DFT results

DFT-LDA predicts that In3Al2P4Sb in R3m (+3% biaxial strain in the (0001) plane) has a density of states N(E) averaged over approximately EF ± 0.2 eV of 0.032 states/eV per atom.

r2SCAN with HSE06 band edges predicts that antisite O on the Se sublattice (O_Se) in ThOSe in P4/nmm (in the growth environment that most promotes this defect) has an energy of formation for net charge 0 with the electron chemical potential at the VBM of 1.75 eV.

r²SCAN gives a neutral missing O atom (V_O) in La₄Si₂O₇S₃ in I4₁/amd (Wyckoff position 8e at (0, 0.25, 0.14), O-rich limit) an unrelaxed defect formation energy of 6.44 eV and a Δμ_tot of 0.0 μ_B.

r2SCAN shifted to the HSE06 gap gives CsSnSbF₆ in P3 a zero-frequency electronic refractive index of 1.62, a high-frequency relative permittivity of 2.62, a 589 nm refractive index of 1.64, an optical anisotropy Δn in the long-wavelength limit of 0.073, a birefringence at 589 nm of 0.083 and a νd of 34.

r²SCAN predicts that In₂O₃ in C2/m ((001)-plane biaxial strain: -1.5%) has a CBM effective mass of 0.16 m₀. In the lab, unstrained In2O3 (Ia-3) shows an electron mass of 0.3 m_e (density-of-states).

r²SCAN predicts that SrRh₂P₄ in I4/mmm has an elastic stiffness constant C11 of 211 GPa, an elastic stiffness constant C12 of 87.0 GPa, an elastic stiffness constant C13 of 72.3 GPa, an elastic stiffness constant C33 of 239 GPa, an elastic stiffness constant C44 of 50.1 GPa and an elastic stiffness constant C66 of 39.3 GPa.

r²SCAN predicts that WFe₅ in F4̄3m has a real relative permittivity (n² − k²) at 633 nm of -1.2 and an imaginary part of the dielectric constant at a wavelength of 633 nm of 32.

r²SCAN predicts that Na₂BaSiS₄ in I4̄2m has a formation energy from the elements of -1.6 eV/atom.

r²SCAN predicts that ErSi on Si(001), with segregated H has an areal energy density of the interface of 0.90 J/m2.

r2SCAN+U predicts that InCrF4 in C2/c has a hole mass parallel to the c-axis of 0.42 m₀, a hole effective mass along the b axis of 1.4 m₀ and an effective hole mass mh along the reciprocal axis a* of 30 m₀.

r²SCAN predicts that Mg₂PtZn₆ in C2/m has a ρλ along the worst axis of 19.8 ×10⁻¹⁶ Ω m².

r²SCAN gives Sc₃AuGa₃ in Imm2 an elastic shear modulus of 51.3 GPa, a Young's modulus E of 129 GPa, a Poisson ratio (ν) of 0.26, a theoretical density of 6.76 g/cm^3, a B of 86.2 GPa and an A^U of 0.88.